a hexagonal Mn₃Ge(101̄0) slab was studied in r2SCAN, where its molecular H₂O adsorption energy (DFT, r2SCAN) equals -0.63 eV. SrNi3 (space group R-3m) was studied in WC, where its DOS within ~0.4 eV of E_F equals 1.226 states/eV per atom. AgAu₃C₄N₄S₄ (space group No. 6) was studied in PET-OMAD-S+D3(BJ) (machine-learned potential), where its cell volume per atom equals 17.4 Å³/atom. BaGa₂Te₄ (space group No. 125) was studied in HSE06, where its calculated E_gap equals 1.15 eV. RuMo2Se4 (space group P1) was studied in r2SCAN, where its electron density-of-states effective mass equals 8.0 m₀, its electron effective density of states (Nc) at 300 K equals 5.7e+20 cm⁻³, its energy distance from the lowest conduction band to the next equals 0.15 eV, its hole effective mass equals 2.0 m₀, its DOS effective mass m*_DOS (holes) equals 3.2 m₀ and its N_v at 300 K equals 1.4e+20 cm⁻³. ordered Zr₀.₅Ti₀.₅S₃ (space group No. 6) was studied in r²SCAN+rVV10, where its closest atomic contact between neighboring layers equals 3.62 angstrom. Valence-band holes in Na₂HPO₄·H₂O (space group No. 2) was studied in HSE06+SOC (remark: The holes are so heavy that they may hop rather than move in bands, which the calculation assumes), where its Seebeck coefficient α for a doping density of 1e+18/cm³ at 300 K equals 808 μV K⁻¹, its Seebeck coefficient α for a doping density of 1e+19/cm³ at 300 K equals 609 μV K⁻¹, its Seebeck coefficient α for a doping density of 1e+20/cm³ at 300 K equals 411 μV K⁻¹ and its Seebeck coefficient α for a doping density of 1e+21/cm³ at 300 K equals 210 μV K⁻¹. KBa₂Ni₂F₉ (space group No. 160) was studied in r²SCAN+U, where its ΔE_hull equals 9 meV per atom and its mass per unit volume equals 5.04 g/cm3.